Q: What does HSE06 give for Ba7O2(O2)5 (space group I4/mmm)?
A: The computed least direct gap is 3.16 eV.